Computed values

With r²SCAN, we obtain for monoclinic V2Pd3Pt4 in C2/m (remark: metallic, and in good metals electrons carry most of the heat) a Pugh ratio (K/G) of 2.29, a longitudinal acoustic velocity of 4.79 km/s, a vt of 2.52 km/s, an average speed of sound of 2.81 km/s, a TD of 343 K and a lower limit of lattice thermal conductivity of 0.91 W/mK. With r²SCAN, we obtain for VFe6Al in P4/mmm (remark: metallic, and in good metals electrons carry most of the heat) a Pugh ratio (K/G) of 1.89, a longitudinal acoustic velocity of 6.11 km/s, a vt of 3.40 km/s, an average speed of sound of 3.79 km/s, a TD of 491 K and a lower limit of lattice thermal conductivity of 1.4 W/mK. Calculations on monoclinic GaBrCl in C2/m with r²SCAN+rVV10 yield a Pugh ratio (K/G) of 1.62, a longitudinal acoustic velocity of 2.80 km/s, a vt of 1.63 km/s, an average speed of sound of 1.80 km/s, a TD of 175 K and a lower limit of lattice thermal conductivity of 0.36 W/mK. With r²SCAN, we obtain for tetragonal LaPdPtGe2 in P4/nmm (remark: metallic, and in good metals electrons carry most of the heat) a Pugh ratio (K/G) of 2.87, a longitudinal acoustic velocity of 4.34 km/s, a vt of 2.12 km/s, an average speed of sound of 2.38 km/s, a TD of 263 K and a lower limit of lattice thermal conductivity of 0.66 W/mK. With r²SCAN, we obtain for RuZnSn4 in I4/mcm (remark: metallic, and in good metals electrons carry most of the heat) a Pugh ratio (K/G) of 1.78, a longitudinal acoustic velocity of 4.34 km/s, a vt of 2.46 km/s, an average speed of sound of 2.74 km/s, a TD of 296 K and a lower limit of lattice thermal conductivity of 0.68 W/mK. Calculations on Mn2CoInN in P4/mmm with r²SCAN (remark: metallic, and in good metals electrons carry most of the heat) yield a Pugh ratio (K/G) of 1.80, a longitudinal acoustic velocity of 5.31 km/s, a vt of 3.00 km/s, an average speed of sound of 3.34 km/s, a TD of 425 K and a lower limit of lattice thermal conductivity of 1.1 W/mK. Calculations on trigonal SrTiV2O8 in P-3m1 with r²SCAN yield a Pugh ratio (K/G) of 2.40, a longitudinal acoustic velocity of 6.11 km/s, a vt of 3.16 km/s, an average speed of sound of 3.54 km/s, a TD of 431 K and a lower limit of lattice thermal conductivity of 1.2 W/mK. Calculations on triclinic Fe7(HPO4)4(PO4)2 in P-1 with r²SCAN+U yield a Pugh ratio (K/G) of 2.39, a longitudinal acoustic velocity of 6.43 km/s, a vt of 3.33 km/s, an average speed of sound of 3.73 km/s, a TD of 504 K and a lower limit of lattice thermal conductivity of 1.5 W/mK. With r²SCAN, we obtain for CuMoO4-III a Pugh ratio (K/G) of 1.97, a longitudinal acoustic velocity of 5.64 km/s, a vt of 3.10 km/s, an average speed of sound of 3.46 km/s, a TD of 461 K and a lower limit of lattice thermal conductivity of 1.3 W/mK. With r²SCAN, we obtain for orthorhombic CaMgGa2 in Pnma (remark: metallic, and in good metals electrons carry most of the heat) a Pugh ratio (K/G) of 1.50, a longitudinal acoustic velocity of 4.88 km/s, a vt of 2.89 km/s, an average speed of sound of 3.21 km/s, a TD of 336 K and a lower limit of lattice thermal conductivity of 0.74 W/mK. With r²SCAN, we obtain for orthorhombic SrAg2SnS4 in I222 a Pugh ratio (K/G) of 2.73, a longitudinal acoustic velocity of 3.61 km/s, a vt of 1.79 km/s, an average speed of sound of 2.01 km/s, a TD of 207 K and a lower limit of lattice thermal conductivity of 0.48 W/mK. Calculations on monoclinic HfZn2Ga5 in C2/m with r²SCAN (remark: metallic, and in good metals electrons carry most of the heat) yield a Pugh ratio (K/G) of 2.38, a longitudinal acoustic velocity of 3.94 km/s, a vt of 2.05 km/s, an average speed of sound of 2.29 km/s, a TD of 267 K and a lower limit of lattice thermal conductivity of 0.68 W/mK. With r²SCAN, we obtain for trigonal Zr2PdAl6 in P-3m1 (remark: metallic, and in good metals electrons carry most of the heat) a Pugh ratio (K/G) of 2.06, a longitudinal acoustic velocity of 6.33 km/s, a vt of 3.44 km/s, an average speed of sound of 3.83 km/s, a TD of 443 K and a lower limit of lattice thermal conductivity of 1.1 W/mK. With r²SCAN+U, we obtain for Sr2TiNbO6 in P4/mmm (remark: metallic, and in good metals electrons carry most of the heat) a Pugh ratio (K/G) of 1.75, a longitudinal acoustic velocity of 7.79 km/s, a vt of 4.44 km/s, an average speed of sound of 4.93 km/s, a TD of 631 K and a lower limit of lattice thermal conductivity of 1.7 W/mK. Calculations on triclinic Ba2Cu2NiF12 in P-1 with r²SCAN+U yield a Pugh ratio (K/G) of 2.10, a longitudinal acoustic velocity of 4.42 km/s, a vt of 2.38 km/s, an average speed of sound of 2.66 km/s, a TD of 335 K and a lower limit of lattice thermal conductivity of 0.92 W/mK. With r²SCAN, we obtain for tetragonal RbK2TcO4 in I-42m a Pugh ratio (K/G) of 2.91, a longitudinal acoustic velocity of 3.78 km/s, a vt of 1.83 km/s, an average speed of sound of 2.06 km/s, a TD of 229 K and a lower limit of lattice thermal conductivity of 0.58 W/mK. With r²SCAN, we obtain for LaPdAuSn in P-3m1 (remark: metallic, and in good metals electrons carry most of the heat) a Pugh ratio (K/G) of 3.38, a longitudinal acoustic velocity of 3.47 km/s, a vt of 1.60 km/s, an average speed of sound of 1.80 km/s, a TD of 188 K and a lower limit of lattice thermal conductivity of 0.46 W/mK. With r²SCAN, we obtain for orthorhombic Ru3IrGa4 in Pmmm (remark: metallic, and in good metals electrons carry most of the heat) a Pugh ratio (K/G) of 2.25, a longitudinal acoustic velocity of 5.57 km/s, a vt of 2.94 km/s, an average speed of sound of 3.29 km/s, a TD of 411 K and a lower limit of lattice thermal conductivity of 1.1 W/mK. With r²SCAN, we obtain for high-pressure orthorhombic FeP4 a Pugh ratio (K/G) of 1.12, a longitudinal acoustic velocity of 8.71 km/s, a vt of 5.57 km/s, an average speed of sound of 6.12 km/s, a TD of 754 K and a lower limit of lattice thermal conductivity of 1.9 W/mK. Calculations on double perovskite Ca2FeMoO6 with r²SCAN+U yield a Pugh ratio (K/G) of 2.29, a longitudinal acoustic velocity of 7.11 km/s, a vt of 3.73 km/s, an average speed of sound of 4.18 km/s, a TD of 548 K and a lower limit of lattice thermal conductivity of 1.6 W/mK. Calculations on orthorhombic GdTaO4 in Cmc2_1 with r²SCAN yield a Pugh ratio (K/G) of 1.64, a longitudinal acoustic velocity of 5.06 km/s, a vt of 2.94 km/s, an average speed of sound of 3.26 km/s, a TD of 410 K and a lower limit of lattice thermal conductivity of 1.1 W/mK. With r²SCAN, we obtain for Sc5Ag4Zn in P4/mmm (remark: metallic, and in good metals electrons carry most of the heat) a Pugh ratio (K/G) of 2.35, a longitudinal acoustic velocity of 4.74 km/s, a vt of 2.47 km/s, an average speed of sound of 2.77 km/s, a TD of 305 K and a lower limit of lattice thermal conductivity of 0.74 W/mK. Calculations on orthorhombic Ca7HfN6 in Ibam with r²SCAN yield a Pugh ratio (K/G) of 1.93, a longitudinal acoustic velocity of 6.19 km/s, a vt of 3.43 km/s, an average speed of sound of 3.82 km/s, a TD of 441 K and a lower limit of lattice thermal conductivity of 1.1 W/mK. Calculations on rhombohedral VFeCo4Ga2 in R-3m with r²SCAN (remark: metallic, and in good metals electrons carry most of the heat) yield a Pugh ratio (K/G) of 1.92, a longitudinal acoustic velocity of 6.22 km/s, a vt of 3.45 km/s, an average speed of sound of 3.84 km/s, a TD of 504 K and a lower limit of lattice thermal conductivity of 1.4 W/mK. Calculations on cubic Sc4Sb3 in I-43d with r²SCAN (remark: metallic, and in good metals electrons carry most of the heat) yield a Pugh ratio (K/G) of 1.90, a longitudinal acoustic velocity of 4.86 km/s, a vt of 2.70 km/s, an average speed of sound of 3.01 km/s, a TD of 312 K and a lower limit of lattice thermal conductivity of 0.69 W/mK. Calculations on monoclinic Ge5Te4Se in C2/m with r²SCAN+rVV10 yield a Pugh ratio (K/G) of 1.20, a longitudinal acoustic velocity of 4.38 km/s, a vt of 2.75 km/s, an average speed of sound of 3.03 km/s, a TD of 308 K and a lower limit of lattice thermal conductivity of 0.64 W/mK. With r²SCAN, we obtain for tetragonal La15Y4Sc in P4/mmm (remark: metallic, and in good metals electrons carry most of the heat) a Pugh ratio (K/G) of 1.32, a longitudinal acoustic velocity of 3.04 km/s, a vt of 1.86 km/s, an average speed of sound of 2.06 km/s, a TD of 184 K and a lower limit of lattice thermal conductivity of 0.34 W/mK. With r²SCAN, we obtain for monoclinic Zn2Pd3O8 in C2/m a Pugh ratio (K/G) of 4.88, a longitudinal acoustic velocity of 5.35 km/s, a vt of 2.15 km/s, an average speed of sound of 2.43 km/s, a TD of 323 K and a lower limit of lattice thermal conductivity of 1.1 W/mK. With r²SCAN+U, we obtain for monoclinic CaCr3O(PO4)3 in P2_1/m a Pugh ratio (K/G) of 1.86, a longitudinal acoustic velocity of 7.37 km/s, a vt of 4.13 km/s, an average speed of sound of 4.59 km/s, a TD of 603 K and a lower limit of lattice thermal conductivity of 1.7 W/mK. Calculations on orthorhombic Ba2CuAu3 in Fmmm with r²SCAN (remark: metallic, and in good metals electrons carry most of the heat) yield a Pugh ratio (K/G) of 2.49, a longitudinal acoustic velocity of 2.87 km/s, a vt of 1.47 km/s, an average speed of sound of 1.65 km/s, a TD of 162 K and a lower limit of lattice thermal conductivity of 0.35 W/mK. With r²SCAN, we obtain for cubic Cr4RuIr in F-43m (remark: metallic, and in good metals electrons carry most of the heat) a Pugh ratio (K/G) of 2.03, a longitudinal acoustic velocity of 6.59 km/s, a vt of 3.59 km/s, an average speed of sound of 4.01 km/s, a TD of 520 K and a lower limit of lattice thermal conductivity of 1.5 W/mK. With r²SCAN, we obtain for cubic ScN a Pugh ratio (K/G) of 1.26, a longitudinal acoustic velocity of 10.1 km/s, a vt of 6.26 km/s, an average speed of sound of 6.91 km/s, a TD of 914 K and a lower limit of lattice thermal conductivity of 2.5 W/mK. In the lab, it shows a Debye temperature of 721 K.